DFT results

According to optB86b-vdW, beta-La has a unit cell volume of 140.6 Å³ and a number of atoms in the cell of 4.